## Na6MgSe3S (space group P6_3mc)
r2SCAN+rVV10 results
unit cell volume: 528.9 Å³
number of atoms in the cell: 22